formula	space group	method	remark	result
NdPS	Pnma	r²SCAN	-	volume of the conventional unit cell 529.9 Å³; number of formula units Z 8
Mg6S4TeSe	P3	PET-OMat-S (machine-learned potential)	-	unit-cell volume (12 atoms) 303.9 Å³; volume per atom 25.32 Å³
K2TeBr3Cl3	Cm	HSE12	-	cell volume 604.3 Å³; number of atoms in the cell 18
Mo3Nb	Fm-3m	GGA-PBEsol	-	unit cell volume (Z = 4) 252.7 Å³
Zn6IrRhSr2	R-3m	r²SCAN	-	volume of the conventional unit cell (hexagonal axes) 638.4 Å³; number of formula units Z 3; volume per atom 21.28 Å³
Zr4HfSe5Te5	P3m1	r²SCAN+rVV10	-	unit-cell volume 425.2 Å³; number of atoms in the cell 15; volume per atom 28.35 Å³
IrSrGe3	Fmm2	r²SCAN+SOC	-	cell volume 405.0 Å³; number of atoms in the cell 20
Al13Cu2W5	I4/m	r²SCAN	-	unit-cell volume (40 atoms) 578.0 Å³
Pt2Ni7	P-62m	EAM (force field)	-	volume of the conventional unit cell 104.0 Å³; number of atoms in the cell 9; volume per atom 11.56 Å³
CuFe	P4/mmm	EAM (force field)	doubtful: it relaxed to a cell whose proportions differ from the given one's by over 8%	unit cell volume 71.21 Å³; number of formula units Z 3
BaV6O11	P63/mmc	r²SCAN	-	unit cell volume 385.6 Å³; number of formula units Z 2
Ca6GeO8	Fm-3m	r²SCAN	-	volume of the unit cell 837.8 Å³; number of formula units Z 4
Pt7VGe2	I4/mmm	GGA-PBEsol	-	volume of the conventional unit cell 313.7 Å³; number of formula units Z 2
In15Ba24SbP32	P1	HSEsol	-	cell volume V 2114 Å³; number of atoms in the cell 72
Al3GaPd2	Fmm2	GGA-PBEsol	-	volume of the conventional unit cell 383.6 Å³; number of formula units Z 4
KH4ClF4	C2	r²SCAN+rVV10	-	volume of the conventional unit cell (Z = 2) 250.6 Å³; volume per atom 12.53 Å³
potassium niobium oxide	R-3	HSE06	-	unit-cell volume (hexagonal axes) 456.9 Å³; number of formula units Z 6
PtRh2MgB	P4/mmm	GGA-PBEsol	-	unit cell volume (5 atoms) 68.06 Å³
OsCrO4	P21212	r²SCAN	-	unit cell volume (Z = 2) 122.2 Å³
Zn6TaZr	P4/mmm	r²SCAN	-	cell volume V (Z = 1) 124.1 Å³; volume per atom 15.51 Å³
wolframite-type zinc tungstate	-	r²SCAN	-	unit cell volume 131.5 Å³; number of atoms in the cell 12; volume per atom 10.96 Å³
V2NbSi6	C2/m	PET-MAD-S 1.6 (machine-learned potential)	-	cell volume 235.9 Å³; number of formula units Z 2
Li3SbTe3	Pna21	r²SCAN+D4	-	unit cell volume 783.2 Å³; number of atoms in the cell 28; volume per atom 27.97 Å³
platinum	-	GGA-PBE	-	unit cell volume 62.66 Å³; number of atoms in the cell 4
La2GaTe	Cmcm	PET-MAD-S 1.6 (machine-learned potential)	-	volume of the unit cell (Z = 4) 500.7 Å³; volume per atom 31.29 Å³
InRbTe2	I4/mcm	r²SCAN+rVV10	-	conventional cell volume 574.6 Å³; number of formula units Z 4
ZnReTi2	Fm-3m	r²SCAN	-	unit cell volume (Z = 4) 241.6 Å³; volume per atom 15.10 Å³
MnNiCu2	I-4m2	GGA-PBEsol	-	unit-cell volume (8 atoms) 91.23 Å³
K5NaS3	I-4m2	HSEsol	-	cell volume V (18 atoms) 562.3 Å³
InGa2Al4P7	Imm2	PET-OMAD-S (machine-learned potential)	-	unit cell volume 588.4 Å³; number of atoms in the cell 28
Hf3Al3C5	P63/mmc	CHGNet 0.3.0 (machine-learned potential)	-	volume of the conventional unit cell 264.6 Å³; number of formula units Z 2
barium cerate	Imma	r²SCAN	-	unit cell volume (Z = 4) 343.2 Å³